DFT results

Crystal & Symmetry & Case & Theory & Remark & Result \\
\hline
Mo₃W₂V₂ & C2/m, No. 12 & - & LAK & doubtful: it includes the strain energy of another functional's geometry & formation energy per atom -0.1 eV atom⁻¹ \\
Si2H7NS & Cc & +0.75% biaxial strain in the (001) plane & TASK & doubtful & directionally averaged hole effective mass (harmonic mean) 1.948 mₑ \\
RbAlSe₂O₈ & P3̄, No. 147 & - & r2SCAN shifted to the HSE06 gap & - & n(E ⊥ c) at 589 nm 1.67; refractive index along the c axis at 589 nm 1.65 \\
SrRbCl₂Br(100) surface & P4/mbm, No. 127 & 3.8 Å film & HSE06 & - & mean nearest-neighbor separation 2.949 angstrom; separation of the film's two opposite outermost atomic planes 2.311 angstrom; minimum distance between any two atoms 2.736 angstrom \\
LaY2Mg6 & P6/mmm & - & r²SCAN & - & modulus of elasticity in shear 25.3 GPa; Young's modulus 62.1 GPa; Poisson's ratio (μ) 0.23; density 3.15 g/cm3; bulk modulus 37.4 GPa; universal anisotropy 0.50 \\
Al4SnSiSe2 & I-4 & - & PET-OMat-S (machine-learned potential) & - & average volume per atom 26 Å³ per atom \\
wurtzite CdS & P63mc & +1.5% shear strain between [0001] and [1-100] & Stillinger-Weber (force field) & - & E_strained − E_unstrained 0.681 meV per atom; shearing stress 0.591 GPa \\
PtNiMgO₄ & Imma, No. 74 & - & r2SCAN+U & - & average spin moment per Ni atom including induced moments 2 μ_B \\
interface of AlGaN (Al fraction 0.375) with AlGaN (Al fraction 0.5625), pseudomorphic on AlN(0001) & - & - & HSE06 with spin–orbit coupling & - & barrier height for electrons going from the first layer to the second layer 0.237 eV; calculated bandgap of the first layer 4.133 eV; calculated bandgap of the second layer 4.539 eV \\
W3VS6Se2 & P3m1 & at 2 GPa & r2SCAN+D3(BJ) & - & electronic DOS in a window of about ±0.4 eV centered on the Fermi energy 0.090 states/eV per atom; spin polarization near EF -50.52 %; maximum spin magnetic moment on a single atom 0.855 μ_B \\
K₂SiGeH₆ & Pm, No. 6 & - & SCAN+rVV10 & - & average volume per atom 16 Å³ per atom \\
PrMoO4Cl & P21/c & - & HSE06 & 4f levels left out & calculated E_gap 4.0 eV \\
SnY₂Te₄ & C2/m, No. 12 & mobile electrons & HSE06 with spin–orbit coupling & - & highest power factor normalised by the relaxation time at room temperature 14 ×10¹⁰ W/(m K² s); highest power factor normalised by the relaxation time at 600 K 34 ×10¹⁰ W/(m K² s); highest power factor normalised by the relaxation time at 900 K 52 ×10¹⁰ W/(m K² s) \\
Pa₂EuBa₃O₉ & C2, No. 5 & - & r²SCAN & - & total magnetic moment per atom 0.5 μ_B/atom \\
cobalt carbodiimide (CoCN₂) & P6₃/mmc, No. 194 & -3% biaxial strain in the (0001) plane, other dimensions held & PBEsol & - & min. optical phonon freq. at Γ (imag. as negative) 75.69 cm^-1 \\
GaIn₅S₈ & I4̄, No. 82 & - & r²SCAN & without LO-TO splitting & highest phonon wavenumber at q = 0 (without LO–TO splitting) 319 cm^-1 \\
V₂Mg₂SrO₈ & I4₁cd, No. 110 & - & r²SCAN & - & ordinary refractive index 1.896; nc 1.858 \\
Ag₂SiTe₃ & Cc, No. 9 & - & r2SCAN+rVV10 and r2SCAN & - & second-order elastic constant C44 14.0 GPa; second-order elastic constant C55 7.7 GPa; second-order elastic constant C66 13.8 GPa; second-order elastic constant C15 11.5 GPa; second-order elastic constant C25 -2.5 GPa; second-order elastic constant C35 0.5 GPa \\
RhMo₄Nb₅ & P4/mmm, No. 123 & - & r²SCAN & - & average volume of niobium atoms by Bader partitioning 14.8 Å3; average volume of molybdenum atoms by Bader partitioning 18.2 Å3; average volume of rhodium atoms by Bader partitioning 19.3 Å3 \\
RhPdGeO₆ & P4₂nm, No. 102 & - & r²SCAN & - & total magnetic moment per atom 0.1 μ_B/atom \\
potassium hexafluororuthenate(V) (KRuF₆) & R3̄m, No. 166 & - & r2SCAN shifted to the HSE06 gap & - & refractive index n (λ → ∞) 1.64; ε∞ 2.70; real part of the complex refractive index at 589 nm 1.68; birefringence Δn at long wavelengths 0.018; Δn(589 nm) 0.018; Vd 27 \\
WLi₆O₆ & R3̄, No. 148 & - & B1WC & - & average volume per atom 9 Å³ per atom \\
AgCuAl & P21/m & (001) surface, 8.2 Å film & SOGGA & - & work function Φ 4.0 eV \\
Mo₂Bi₆TeO₁₈ & Pc, No. 7 & - & a switching path (energies and Berry phases in r2SCAN) & - & intrinsic coercive field 17.8 MV/cm \\